Calculated properties

Holes in BaP8 [P-1] was studied in HSE06 with spin–orbit coupling, where its Seebeck coefficient at 300 K (doping 1e+18 per cm³) equals 546 μV/K, its Seebeck coefficient at 300 K (doping 1e+19 per cm³) equals 349 μV/K, its Seebeck coefficient at 300 K (doping 1e+20 per cm³) equals 167 μV/K and its Seebeck coefficient at 300 K (doping 1e+21 per cm³) equals 33 μV/K. intermetallic Y3Pt2 [P-3m1] was studied in r2SCAN, where its electrons per atom (filled shells, Y 4d) equals 2.0, its band centre from the Fermi level (filled shells, Y 4d) equals -2.47 eV, its electrons per atom (filled shells, Pt 5d) equals 9.0 and its band centre from the Fermi level (filled shells, Pt 5d) equals -3.74 eV. F-43m ZnTe(110) on Fm-3m NiO(100), fit 2 was studied in r2SCAN+rVV10, where its work of separation equals 0.386 J/m², its shortest distance across equals 3.15 Å and its interface dipole equals -0.279 eV. The (114) surface of ZrFe3Co8Al4 [P4/mmm] was studied in r2SCAN, where its surface energy equals 2.4 J/m².